When InAlS<sub>3</sub> [R3m, No. 160] is calculated with PBEsol on HSE06 bands + SOC, the electron mobility at 300 K (mean over directions) is 49.24 cm²/(V s), the electron mobility at 300 K (in the basal plane) is 60.58 cm²/(V s), the electron mobility at 300 K (along c) is 26.55 cm²/(V s), the electron mobility at 300 K (in the strained plane, on average) is 60.58 cm²/(V s) and the electron mobility at 300 K (normal to the strained plane) is 26.55 cm²/(V s).
We ran PBEsol on HSE06 bands + SOC on GaAl<sub>2</sub>PAs<sub>2</sub> [P3m1, No. 156] (+1.2% biaxial strain in the (0001) plane) and found that its electron mobility at 300 K (mean over directions) is 325.0 cm²/(V s), its electron mobility at 300 K (in the strained plane, on average) is 353.4 cm²/(V s), its electron mobility at 300 K (normal to the strained plane) is 268.2 cm²/(V s), its hole mobility at 300 K (mean over directions) is 232.2 cm²/(V s), its hole mobility at 300 K (in the strained plane, on average) is 298.6 cm²/(V s) and its hole mobility at 300 K (normal to the strained plane) is 99.30 cm²/(V s).
When rutile tin dioxide is calculated with PBEsol on HSE06 bands + SOC, the electron mobility at 300 K (mean over directions) is 375.6 cm²/(V s), the electron mobility at 300 K (in the basal plane) is 323.8 cm²/(V s) and the electron mobility at 300 K (along c) is 479.2 cm²/(V s). Experiment gives it an electron mobility of 250 cm²/(V s) (rutile) and an electron mobility of 240 cm²/(V s) (rutile, highest reported, undoped).
We ran PBEsol on HSE06 bands + SOC on YScN<sub>2</sub> [Pmmn, No. 59] and found that its electron mobility at 300 K (mean over directions) is 538.5 cm²/(V s), its electron mobility at 300 K (in the strained plane, on average) is 532.7 cm²/(V s), its electron mobility at 300 K (normal to the strained plane) is 550.1 cm²/(V s), its hole mobility at 300 K (mean over directions) is 215.8 cm²/(V s), its hole mobility at 300 K (in the strained plane, on average) is 217.9 cm²/(V s) and its hole mobility at 300 K (normal to the strained plane) is 211.5 cm²/(V s).
We ran PBEsol on HSE06 bands + SOC on BeZnSe<sub>2</sub> [P-4m2, No. 115] (+1% uniaxial strain along [001]) and found that its electron mobility at 300 K (mean over directions) is 409.4 cm²/(V s), its electron mobility at 300 K (along the stress) is 340.5 cm²/(V s), its electron mobility at 300 K (across the stress, on average) is 443.8 cm²/(V s), its hole mobility at 300 K (mean over directions) is 128.3 cm²/(V s), its hole mobility at 300 K (along the stress) is 105.3 cm²/(V s) and its hole mobility at 300 K (across the stress, on average) is 139.9 cm²/(V s).